CsCuIBr6 (space group P1) was studied in HSE06 hybrid DFT, where its largest unsigned sphere-projected magnetic moment among copper sites equals 0.57 Bohr magnetons. Within HSE06 hybrid DFT, B₂MnO₅Sr (space group Pbca, orthorhombic) is found to have a largest unsigned sphere-projected magnetic moment among manganese sites of 4.27 Bohr magnetons. Within HSE06 hybrid DFT, F₄Mn₃O₂ (space group P4₂/mnm, tetragonal) is found to have a largest unsigned sphere-projected magnetic moment among manganese sites of 4.27 Bohr magnetons. Within HSE06 hybrid DFT, Ag2PdF8 (space group P21/c) is found to have a largest unsigned sphere-projected magnetic moment among silver sites of 0.59 Bohr magnetons and a largest unsigned sphere-projected magnetic moment among fluorine sites of 0.19 Bohr magnetons.